| Formula | Symmetry | Method | Result |
|---|---|---|---|
| In2SeI4 | I4/mmm | DFT-LDA | volume of the unit cell 499.1 Å³; number of atoms in the cell 14; volume per atom 35.65 Å³ |
| NbAuAl | P4<sub>1</sub>22 | r2SCAN meta-GGA | volume of the unit cell 197.5 Å³; number of formula units Z 4 |
| Na | Im-3m | PET-MAD-S 1.6 (machine-learned potential) | volume of the conventional unit cell (2 atoms) 75.27 Å³ |
| Cd<sub>2</sub>HgSeTe<sub>2</sub> | Imm2 | PET-MAD-S 1.6 (machine-learned potential) | conventional cell volume (12 atoms) 321.7 Å³ |